First-principles data

When LaMnH3 in P4/mmm, #123 is calculated with DFT-r2SCAN, the largest atomic moment is 2.79 μB, the magnetisation is 0.00 T, the size of the spin polarisation at Fermi level is 0.0 % and the lead of parallel spins over the best other order is -20 meV per magnetic atom. We ran DFT-r2SCAN on Li2MnO2 in Immm and found that its largest atomic moment is 2.58 μB, its magnetisation is 0.00 T and its lead of parallel spins over the best other order is -64.7 meV per magnetic atom. When OsN2F4 in C2/m is calculated with DFT-r2SCAN, the largest atomic moment is 0.65 μB, the magnetisation is 0.00 T and the lead of parallel spins over the best other order is -117 meV per magnetic atom. We ran r2SCAN+rVV10 on Tl2GdO2Cl in P-3m1, #164 and found that its largest atomic moment is 6.87 μB, its magnetisation is 0.00 T and its lead of parallel spins over the best other order is -5 meV per magnetic atom.